{"compound": "KNdPdO3", "space_group": "C2/m", "system": "holes", "method": "r2SCAN+SOC", "remark": "The undoped crystal's own electrons and holes change the coefficient by 10 μV/K or more up to 10¹⁸ per cm³ at 600 K and up to 10²⁰ at 900 K, and the second set's often at heavier doping and lower temperature too. Those values, of which some even have their sign reversed, hang on the gap, and on giving electrons and holes the same relaxation time. r2SCAN usually makes a gap too narrow. In the DFT code and without spin-orbit coupling, HSE06 gives these bands a gap of 2.35 eV", "thermoelectric power at 600 K and a carrier density of 1e+18 cm⁻³ [μV/K]": 597, "thermoelectric power at 600 K and a carrier density of 1e+19 cm⁻³ [μV/K]": 601, "thermoelectric power at 600 K and a carrier density of 1e+20 cm⁻³ [μV/K]": 405, "thermoelectric power at 600 K and a carrier density of 1e+21 cm⁻³ [μV/K]": 201}
{"compound": "cubic dysprosia", "space_group": "Ia-3, cubic", "system": "electrons as charge carriers", "method": "hybrid DFT (HSE06)", "thermoelectric power at 600 K and a carrier density of 1e+18 cm⁻³ [μV/K]": -488, "thermoelectric power at 600 K and a carrier density of 1e+19 cm⁻³ [μV/K]": -293, "thermoelectric power at 600 K and a carrier density of 1e+20 cm⁻³ [μV/K]": -121}
{"compound": "jadeite (NaAlSi2O6)", "space_group": "C2/c", "system": "electrons", "method": "r2SCAN+SOC", "thermoelectric power at 600 K and a carrier density of 1e+18 cm⁻³ [μV/K]": -478, "thermoelectric power at 600 K and a carrier density of 1e+19 cm⁻³ [μV/K]": -283, "thermoelectric power at 600 K and a carrier density of 1e+20 cm⁻³ [μV/K]": -113}
{"compound": "orthorhombic LaAsS", "space_group": "Pnma, orthorhombic", "system": "hole transport", "method": "r2SCAN+SOC", "remark": "The undoped crystal's own electrons and holes change the coefficient by 10 μV/K or more up to 10¹⁸ per cm³ at 300 K, up to 10¹⁹ at 600 K and up to 10²⁰ at 900 K, and the second set's often at heavier doping and lower temperature too. Those values, of which some even have their sign reversed, hang on the gap, and on giving electrons and holes the same relaxation time. r2SCAN usually makes a gap too narrow. HSE06 gives these bands a gap of 0.10 eV", "thermoelectric power at 600 K and a carrier density of 1e+18 cm⁻³ [μV/K]": -27, "thermoelectric power at 600 K and a carrier density of 1e+19 cm⁻³ [μV/K]": 59, "thermoelectric power at 600 K and a carrier density of 1e+20 cm⁻³ [μV/K]": 75, "thermoelectric power at 600 K and a carrier density of 1e+21 cm⁻³ [μV/K]": 52}
{"compound": "tetragonal CuGaI4", "space_group": "I-4, tetragonal", "system": "electrons as charge carriers", "method": "HSE06+SOC", "thermoelectric power at 600 K and a carrier density of 1e+18 cm⁻³ [μV/K]": -642, "thermoelectric power at 600 K and a carrier density of 1e+19 cm⁻³ [μV/K]": -445, "thermoelectric power at 600 K and a carrier density of 1e+20 cm⁻³ [μV/K]": -260, "thermoelectric power at 600 K and a carrier density of 1e+21 cm⁻³ [μV/K]": -108}
{"compound": "AgAlS2", "space_group": "P3m1", "system": "electrons", "method": "r2SCAN+SOC", "thermoelectric power at 600 K and a carrier density of 1e+18 cm⁻³ [μV/K]": -610, "thermoelectric power at 600 K and a carrier density of 1e+19 cm⁻³ [μV/K]": -416, "thermoelectric power at 600 K and a carrier density of 1e+20 cm⁻³ [μV/K]": -240, "thermoelectric power at 600 K and a carrier density of 1e+21 cm⁻³ [μV/K]": -87}
{"compound": "monoclinic Ge7Si9", "space_group": "Pm, monoclinic", "system": "electrons as charge carriers", "method": "HSE06+SOC", "thermoelectric power at 600 K and a carrier density of 1e+18 cm⁻³ [μV/K]": -572, "thermoelectric power at 600 K and a carrier density of 1e+19 cm⁻³ [μV/K]": -375, "thermoelectric power at 600 K and a carrier density of 1e+20 cm⁻³ [μV/K]": -194, "thermoelectric power at 600 K and a carrier density of 1e+21 cm⁻³ [μV/K]": -73}
{"compound": "monoclinic BaCuGaF6", "space_group": "C2, monoclinic", "system": "hole transport", "method": "HSE06+SOC", "remark": "The holes are so heavy that they may hop rather than move in bands, which the calculation assumes", "thermoelectric power at 600 K and a carrier density of 1e+18 cm⁻³ [μV/K]": 806, "thermoelectric power at 600 K and a carrier density of 1e+19 cm⁻³ [μV/K]": 607, "thermoelectric power at 600 K and a carrier density of 1e+20 cm⁻³ [μV/K]": 408, "thermoelectric power at 600 K and a carrier density of 1e+21 cm⁻³ [μV/K]": 205}
{"compound": "AgAlSnS4", "space_group": "Imma", "system": "holes", "method": "r2SCAN+SOC", "remark": "The undoped crystal's own electrons and holes change the coefficient by 10 μV/K or more up to 10¹⁹ per cm³ at 900 K, and the second set's often at heavier doping and lower temperature too. Those values hang on the gap, and on giving electrons and holes the same relaxation time. r2SCAN usually makes a gap too narrow. HSE06 gives these bands a gap of 1.41 eV", "thermoelectric power at 600 K and a carrier density of 1e+18 cm⁻³ [μV/K]": 749, "thermoelectric power at 600 K and a carrier density of 1e+19 cm⁻³ [μV/K]": 553, "thermoelectric power at 600 K and a carrier density of 1e+20 cm⁻³ [μV/K]": 355, "thermoelectric power at 600 K and a carrier density of 1e+21 cm⁻³ [μV/K]": 162}
{"compound": "Cs2In3", "space_group": "I4/mmm", "system": "electrons", "method": "r2SCAN+SOC", "remark": "The undoped crystal's own electrons and holes change the coefficient by 10 μV/K or more up to 10¹⁹ per cm³ at 300 K, up to 10¹⁹ at 600 K and up to 10²⁰ at 900 K, and the second set's often at heavier doping and lower temperature too. Those values hang on the overlap, and on giving electrons and holes the same relaxation time. r2SCAN can close a real gap. HSE06 gives these bands a gap of 0.16 eV", "thermoelectric power at 600 K and a carrier density of 1e+18 cm⁻³ [μV/K]": -78, "thermoelectric power at 600 K and a carrier density of 1e+19 cm⁻³ [μV/K]": -83, "thermoelectric power at 600 K and a carrier density of 1e+20 cm⁻³ [μV/K]": -77}
{"compound": "lanarkite-type Pb2O(SeO4)", "system": "electrons as charge carriers", "method": "r2SCAN+SOC", "thermoelectric power at 600 K and a carrier density of 1e+18 cm⁻³ [μV/K]": -571, "thermoelectric power at 600 K and a carrier density of 1e+19 cm⁻³ [μV/K]": -374, "thermoelectric power at 600 K and a carrier density of 1e+20 cm⁻³ [μV/K]": -184, "thermoelectric power at 600 K and a carrier density of 1e+21 cm⁻³ [μV/K]": -54}
{"compound": "monazite-type strontium selenate", "system": "electrons as charge carriers", "method": "HSE06+SOC", "thermoelectric power at 600 K and a carrier density of 1e+18 cm⁻³ [μV/K]": -497, "thermoelectric power at 600 K and a carrier density of 1e+19 cm⁻³ [μV/K]": -302, "thermoelectric power at 600 K and a carrier density of 1e+20 cm⁻³ [μV/K]": -127}
{"compound": "4H-aluminum nitride", "system": "hole transport", "method": "r2SCAN+SOC", "thermoelectric power at 600 K and a carrier density of 1e+18 cm⁻³ [μV/K]": 742, "thermoelectric power at 600 K and a carrier density of 1e+19 cm⁻³ [μV/K]": 544, "thermoelectric power at 600 K and a carrier density of 1e+20 cm⁻³ [μV/K]": 351, "thermoelectric power at 600 K and a carrier density of 1e+21 cm⁻³ [μV/K]": 186}
{"compound": "tetragonal strontium tungstate", "space_group": "P4/nbm, tetragonal", "system": "hole transport", "method": "HSE06+SOC", "thermoelectric power at 600 K and a carrier density of 1e+18 cm⁻³ [μV/K]": 853, "thermoelectric power at 600 K and a carrier density of 1e+19 cm⁻³ [μV/K]": 655, "thermoelectric power at 600 K and a carrier density of 1e+20 cm⁻³ [μV/K]": 456, "thermoelectric power at 600 K and a carrier density of 1e+21 cm⁻³ [μV/K]": 258}
{"compound": "montebrasite (LiAl(PO4)(OH))", "system": "electrons as charge carriers", "method": "HSE06+SOC", "thermoelectric power at 600 K and a carrier density of 1e+18 cm⁻³ [μV/K]": -496, "thermoelectric power at 600 K and a carrier density of 1e+19 cm⁻³ [μV/K]": -300, "thermoelectric power at 600 K and a carrier density of 1e+20 cm⁻³ [μV/K]": -125}
{"compound": "RbBe2F5", "space_group": "C2", "system": "electrons", "method": "r2SCAN+SOC", "thermoelectric power at 600 K and a carrier density of 1e+18 cm⁻³ [μV/K]": -515, "thermoelectric power at 600 K and a carrier density of 1e+19 cm⁻³ [μV/K]": -318, "thermoelectric power at 600 K and a carrier density of 1e+20 cm⁻³ [μV/K]": -140}
{"compound": "monoclinic Bi2Te2O7", "space_group": "C2/m, monoclinic", "system": "electrons as charge carriers", "method": "r2SCAN+SOC", "thermoelectric power at 600 K and a carrier density of 1e+18 cm⁻³ [μV/K]": -708, "thermoelectric power at 600 K and a carrier density of 1e+19 cm⁻³ [μV/K]": -511, "thermoelectric power at 600 K and a carrier density of 1e+20 cm⁻³ [μV/K]": -318, "thermoelectric power at 600 K and a carrier density of 1e+21 cm⁻³ [μV/K]": -143}
{"compound": "monoclinic SbO2F", "space_group": "Cc, monoclinic", "system": "electrons as charge carriers", "method": "r2SCAN+SOC", "thermoelectric power at 600 K and a carrier density of 1e+18 cm⁻³ [μV/K]": -491, "thermoelectric power at 600 K and a carrier density of 1e+19 cm⁻³ [μV/K]": -296, "thermoelectric power at 600 K and a carrier density of 1e+20 cm⁻³ [μV/K]": -123}
{"compound": "monoclinic hafnium triselenide", "space_group": "P2_1/m, monoclinic", "system": "hole transport", "method": "r2SCAN+SOC", "remark": "The undoped crystal's own electrons and holes change the coefficient by 10 μV/K or more up to 10¹⁹ per cm³ at 600 K and up to 10²⁰ at 900 K, and the second set's often at heavier doping and lower temperature too. Those values, of which some even have their sign reversed, hang on the gap, and on giving electrons and holes the same relaxation time. r2SCAN usually makes a gap too narrow. HSE06 gives these bands a gap of 0.79 eV", "thermoelectric power at 600 K and a carrier density of 1e+18 cm⁻³ [μV/K]": -134, "thermoelectric power at 600 K and a carrier density of 1e+19 cm⁻³ [μV/K]": 302, "thermoelectric power at 600 K and a carrier density of 1e+20 cm⁻³ [μV/K]": 214, "thermoelectric power at 600 K and a carrier density of 1e+21 cm⁻³ [μV/K]": 77}
{"compound": "orthorhombic AgTaO(SeO3)2", "space_group": "Cmcm, orthorhombic", "system": "hole transport", "method": "r2SCAN+SOC", "remark": "The holes are so heavy that they may hop rather than move in bands, which the calculation assumes", "thermoelectric power at 600 K and a carrier density of 1e+18 cm⁻³ [μV/K]": 781, "thermoelectric power at 600 K and a carrier density of 1e+19 cm⁻³ [μV/K]": 583, "thermoelectric power at 600 K and a carrier density of 1e+20 cm⁻³ [μV/K]": 384, "thermoelectric power at 600 K and a carrier density of 1e+21 cm⁻³ [μV/K]": 184}
{"compound": "MgZn2Te3", "space_group": "Cc", "system": "holes", "method": "r2SCAN+SOC", "thermoelectric power at 600 K and a carrier density of 1e+18 cm⁻³ [μV/K]": 581, "thermoelectric power at 600 K and a carrier density of 1e+19 cm⁻³ [μV/K]": 384, "thermoelectric power at 600 K and a carrier density of 1e+20 cm⁻³ [μV/K]": 197, "thermoelectric power at 600 K and a carrier density of 1e+21 cm⁻³ [μV/K]": 66}
{"compound": "orthorhombic Ca2PO3N", "space_group": "Pnma, orthorhombic", "system": "hole transport", "method": "r2SCAN+SOC", "thermoelectric power at 600 K and a carrier density of 1e+18 cm⁻³ [μV/K]": 681, "thermoelectric power at 600 K and a carrier density of 1e+19 cm⁻³ [μV/K]": 483, "thermoelectric power at 600 K and a carrier density of 1e+20 cm⁻³ [μV/K]": 288, "thermoelectric power at 600 K and a carrier density of 1e+21 cm⁻³ [μV/K]": 119}
{"compound": "monoclinic Cu2SiS3", "system": "hole transport", "method": "HSE06+SOC", "thermoelectric power at 600 K and a carrier density of 1e+18 cm⁻³ [μV/K]": 710, "thermoelectric power at 600 K and a carrier density of 1e+19 cm⁻³ [μV/K]": 512, "thermoelectric power at 600 K and a carrier density of 1e+20 cm⁻³ [μV/K]": 317, "thermoelectric power at 600 K and a carrier density of 1e+21 cm⁻³ [μV/K]": 143}
{"compound": "monoclinic Ba3In2(PO4)4", "space_group": "P2_1/c, monoclinic", "system": "electrons as charge carriers", "method": "HSE06+SOC", "thermoelectric power at 600 K and a carrier density of 1e+18 cm⁻³ [μV/K]": -495, "thermoelectric power at 600 K and a carrier density of 1e+19 cm⁻³ [μV/K]": -299, "thermoelectric power at 600 K and a carrier density of 1e+20 cm⁻³ [μV/K]": -126}
{"compound": "triclinic C6H16N2O10Te2V2", "space_group": "P-1, triclinic", "system": "hole transport", "method": "HSE06+SOC", "thermoelectric power at 600 K and a carrier density of 1e+18 cm⁻³ [μV/K]": 684, "thermoelectric power at 600 K and a carrier density of 1e+19 cm⁻³ [μV/K]": 486, "thermoelectric power at 600 K and a carrier density of 1e+20 cm⁻³ [μV/K]": 288, "thermoelectric power at 600 K and a carrier density of 1e+21 cm⁻³ [μV/K]": 94}
{"compound": "triclinic CaWON2", "space_group": "P1, triclinic", "system": "hole transport", "method": "r2SCAN+SOC", "remark": "The undoped crystal's own electrons and holes change the coefficient by 10 μV/K or more up to 10¹⁸ per cm³ at 900 K, and the second set's often at heavier doping and lower temperature too. Those values hang on the gap, and on giving electrons and holes the same relaxation time. r2SCAN usually makes a gap too narrow. HSE06 gives these bands a gap of 1.62 eV", "thermoelectric power at 600 K and a carrier density of 1e+18 cm⁻³ [μV/K]": 667, "thermoelectric power at 600 K and a carrier density of 1e+19 cm⁻³ [μV/K]": 469, "thermoelectric power at 600 K and a carrier density of 1e+20 cm⁻³ [μV/K]": 273, "thermoelectric power at 600 K and a carrier density of 1e+21 cm⁻³ [μV/K]": 92}
{"compound": "Pd3P2S8", "space_group": "P-3m1", "system": "electrons", "method": "HSE06+SOC", "thermoelectric power at 600 K and a carrier density of 1e+18 cm⁻³ [μV/K]": -700, "thermoelectric power at 600 K and a carrier density of 1e+19 cm⁻³ [μV/K]": -502, "thermoelectric power at 600 K and a carrier density of 1e+20 cm⁻³ [μV/K]": -305, "thermoelectric power at 600 K and a carrier density of 1e+21 cm⁻³ [μV/K]": -125}
{"compound": "CF-type monocalcium aluminate", "system": "electrons as charge carriers", "method": "HSE06+SOC", "thermoelectric power at 600 K and a carrier density of 1e+18 cm⁻³ [μV/K]": -584, "thermoelectric power at 600 K and a carrier density of 1e+19 cm⁻³ [μV/K]": -387, "thermoelectric power at 600 K and a carrier density of 1e+20 cm⁻³ [μV/K]": -198, "thermoelectric power at 600 K and a carrier density of 1e+21 cm⁻³ [μV/K]": -64}
{"compound": "half-Heusler ScNiSb", "space_group": "F-43m", "system": "holes", "method": "HSE06+SOC", "thermoelectric power at 600 K and a carrier density of 1e+18 cm⁻³ [μV/K]": 100, "thermoelectric power at 600 K and a carrier density of 1e+19 cm⁻³ [μV/K]": 296, "thermoelectric power at 600 K and a carrier density of 1e+20 cm⁻³ [μV/K]": 175, "thermoelectric power at 600 K and a carrier density of 1e+21 cm⁻³ [μV/K]": 58}
{"compound": "hexagonal NaBeAs", "space_group": "P6_3/mmc, hexagonal", "system": "electrons as charge carriers", "method": "r2SCAN+SOC", "thermoelectric power at 600 K and a carrier density of 1e+18 cm⁻³ [μV/K]": -701, "thermoelectric power at 600 K and a carrier density of 1e+19 cm⁻³ [μV/K]": -503, "thermoelectric power at 600 K and a carrier density of 1e+20 cm⁻³ [μV/K]": -308, "thermoelectric power at 600 K and a carrier density of 1e+21 cm⁻³ [μV/K]": -136}
{"compound": "orthorhombic SrYAgSeS2", "space_group": "Cmcm, orthorhombic", "system": "electrons as charge carriers", "method": "HSE06+SOC", "thermoelectric power at 600 K and a carrier density of 1e+18 cm⁻³ [μV/K]": -571, "thermoelectric power at 600 K and a carrier density of 1e+19 cm⁻³ [μV/K]": -374, "thermoelectric power at 600 K and a carrier density of 1e+20 cm⁻³ [μV/K]": -188, "thermoelectric power at 600 K and a carrier density of 1e+21 cm⁻³ [μV/K]": -60}
{"compound": "tetragonal Ti3Ni4Sb4", "space_group": "I-42m, tetragonal", "system": "electrons as charge carriers", "method": "r2SCAN+SOC", "remark": "The undoped crystal's own electrons and holes change the coefficient by 10 μV/K or more up to 10¹⁸ per cm³ at 600 K and up to 10¹⁹ at 900 K, and the second set's often at heavier doping and lower temperature too. Those values hang on the gap, and on giving electrons and holes the same relaxation time. HSE06 gives these bands a gap of 0.81 eV", "thermoelectric power at 600 K and a carrier density of 1e+18 cm⁻³ [μV/K]": -545, "thermoelectric power at 600 K and a carrier density of 1e+19 cm⁻³ [μV/K]": -490, "thermoelectric power at 600 K and a carrier density of 1e+20 cm⁻³ [μV/K]": -298, "thermoelectric power at 600 K and a carrier density of 1e+21 cm⁻³ [μV/K]": -132}